First-principles data

| Formula | Space group | Theory | Result |
|---|---|---|---|
| C4H24B2MgN4 | P21212, no. 18 | r2SCAN+rVV10 | N 2p orbital occupancy per atom 4.1; band center ε_2p − E_VBM of occupied N states -3.89 eV; H 1s orbital occupancy per atom 0.7; band center ε_1s − E_VBM of occupied H states -3.48 eV; B 2p orbital occupancy per atom 2.9; band center ε_2p − E_VBM of occupied B states -0.80 eV |
| Ca-Pt-Au compound CaPtAu | Imma, no. 74 | DFT-r2SCAN | Pt 5d orbital occupancy per atom 9.3; occupied Pt 5d band centre relative to EF -3.03 eV; Au 5d orbital occupancy per atom 9.7; occupied Au 5d band centre relative to EF -5.01 eV |